Crystal, Space group, System, Method, "Difference between the largest and the smallest expansion along the cell's axes, from 300 K to 1600 K, in dynamics under a universal potential [10⁻⁶/K]"
Co3MnSi4, "R3, #146", temperature: 1600, PET-OMat, 1.8